Calculated properties

compound & space group & theory & result \\
\hline
La-Pr-Sn compound LaPrSn$_6$ & #225 & DFT (r2SCAN) & volume of the unit cell (32 atoms) 879.0 Å³ \\
zinc hafnium nitride (ZnHfN$_2$) & #141 & PET-OMat-S (machine-learned potential) & volume of the unit cell (16 atoms) 185.6 Å³ \\
cubic Laves phase NdIr$_2$ & - & r²SCAN-L & volume of the unit cell (Z = 8) 455.0 Å³ \\
cubic GeTe & #225 & optB88-vdW & volume of the unit cell (Z = 4) 219.5 Å³; volume per atom 27.43 Å³ \\
MgTiPt2 & P4/mmm & r²SCAN+D3(BJ)-ATM & volume of the unit cell 61.28 Å³; number of atoms in the cell 4 \\
rubidium lithium uranium chloride (RbLiUCl$_6$) & #163 & r²SCAN+U & volume of the unit cell (Z = 2) 582.3 Å³ \\
SnSiGe$_2$ & #6 & GFN1-xTB (tight binding) & volume of the unit cell 204.6 Å³; number of formula units Z 2; volume per atom 25.58 Å³ \\
Pt-Ga-Pb-Al compound Pt$_{12}$GaPbAl$_2$ & #139 & revTPSS & volume of the unit cell 484.4 Å³; number of atoms in the cell 32; volume per atom 15.14 Å³ \\
Ti-Ta-Re compound Ti$_2$TaRe$_3$ & #164 & DFT (r2SCAN) & volume of the unit cell 92.34 Å³; number of atoms in the cell 6 \\
Sc3Zr3Si2P4S24Cl & P1 & r²SCAN+rVV10 & volume of the unit cell (37 atoms) 904.3 Å³ \\
lithium silver manganese bromide (LiAgMnBr$_4$) & #10 & r²SCAN+U+rVV10 & volume of the unit cell 172.6 Å³; number of formula units Z 1 \\
Nb$_2$AsP & #8 & DFT (LDA) & volume of the unit cell 389.0 Å³; number of atoms in the cell 24 \\
barium selenide (BaSe$_3$) & #113 & DFT (PBEsol) & volume of the unit cell 215.4 Å³; number of formula units Z 2 \\
beta-Ga$_2$Se$_3$ & #9 & r²SCAN+rVV10 & volume of the unit cell (Z = 4) 493.0 Å³ \\
Ag$_2$CdGeTe$_4$ & #121 & hybrid DFT (HSE06) & volume of the unit cell 518.6 Å³; number of formula units Z 2 \\
dehydroxylated pyrophyllite (Al$_2$Si$_4$O$_{11}$) & - & SevenNet-l3i5+D3(BJ) (machine-learned potential) & volume of the unit cell 223.0 Å³; number of formula units Z 1 \\